- cubic Fe₃As (iron arsenide) (space group Pm-3n): r²SCAN cell volume (8 atoms) 99.04 Å³
- tetragonal Ag₂HgGeTe₄ (space group I-42m): PET-OMat-S+D3(BJ) (machine-learned potential) cell volume V 507.4 Å³, number of atoms in the cell 16
- PdPtS2 (space group Pmm2): PBE unit-cell volume 230.0 Å³, number of formula units Z 3, volume per atom 19.17 Å³
- rhombohedral SrCmN₂ (space group R-3m): r²SCAN unit cell volume (hexagonal axes) 200.8 Å³, number of atoms in the cell 12, volume per atom 16.73 Å³
- LaPtSbO6 (space group P312): PBEsol unit cell volume 124.4 Å³, number of formula units Z 1, volume per atom 13.82 Å³
- monoclinic intermetallic Ag₈CuSn₂ (space group C2/m): r²SCAN unit-cell volume 392.0 Å³, number of atoms in the cell 22, volume per atom 17.82 Å³
- tetragonal dibarium titanate (Ba₂TiO₄) (space group I4/mmm): r²SCAN+rVV10 conventional cell volume (Z = 2) 211.8 Å³
- rhombohedral AgGaSSe (space group R3m): LDA unit cell volume (hexagonal axes, Z = 3) 253.7 Å³
- hexagonal WTiS₂Se₂ (space group P-6m2): PBE+D3(BJ) unit cell volume 114.2 Å³, number of formula units Z 1
- trigonal KYMg₂S₄ (potassium yttrium magnesium sulfide) (space group P-3m1): r²SCAN volume of the conventional unit cell (Z = 1) 195.1 Å³
- orthorhombic AuGeSi (space group Pmm2): r²SCAN volume of the unit cell (6 atoms) 135.7 Å³
- Cd3AsCl3 (space group Pm): r²SCAN conventional cell volume 218.8 Å³, number of formula units Z 1
- GaAl(BO3)2 (space group R32): HSE06 unit cell volume (hexagonal axes, 60 atoms) 493.8 Å³
- triclinic Pd₁₈P₂₃S₁₃ (space group P1): r²SCAN volume of the unit cell (Z = 1) 980.1 Å³
- hexagonal intermetallic LaCu₂ (space group P6/mmm): PET-OMATPES (a learned potential that was trained on r²SCAN), at its own relaxed structure and not DFT's cell volume (Z = 1) 61.77 Å³
- trigonal GaCr₃S₆ (gallium chromium sulfide) (space group P3m1): r²SCAN unit cell volume (40 atoms) 737.6 Å³